Task: estimate the PET-MAD-S 1.6 (machine-learned potential) result for tetragonal Ag1 Al2 Li1 Se4 [I-4].
Answer: elastic constant C44 27.60 GPa, Poisson's ratio (Hill average) 0.312, longitudinal speed of sound in a polycrystal 4.131 km/s, transverse speed of sound in a polycrystal 2.158 km/s and elastic Debye temperature 249.4 K

Q: What does MACE-MPA-0 (machine-learned potential) give for tetragonal Ag2 Pb1 Si1 Te4 [I-42m]?
A: The bulk modulus is 30 GPa.